## Hf2Si (space group I4/mcm)
the Boltzmann equation for a metal (r²SCAN, scaled by Ziman's formula, with PBEsol's spin-orbit correction) results
phonon-limited electrical resistivity at 77 K from the Ziman formula: 3.81 uOhm cm